Computed values

Crystal & Symmetry & Method & Formation energy [eV/atom] \\
\hline
Ba2TeSe3 & P21 & r2SCAN+rVV10 & -1.6 \\
AlLi$_2$O$_6$Re & #146 & r2SCAN & -2.3 \\
C$_4$O$_6$Y$_2$ & #12 & r2SCAN+rVV10 & -1.9 \\
Ba$_3$ClI$_5$ & #38 & r2SCAN+rVV10 & -2.2 \\
NaSnP & P63mc & LDA & -0.3 \\
BCLiNi & #129 & LDA & 0.5 \\
O$_2$SmTl & #166 & r2SCAN & -2.5 \\
GeLiRu & #166 & r2SCAN & -0.1 \\
I$_2$O$_6$Pd & #2 & r2SCAN & -0.3 \\
ClEu$_2$H$_3$S$_3$ & #6 & r2SCAN & -1.3 \\
Na2MgSnTe4 & I-42m & r2SCAN+rVV10 & -0.7 \\
Ba$_2$Br$_2$Cu$_4$O$_5$ & #87 & r2SCAN+rVV10 & -1.5 \\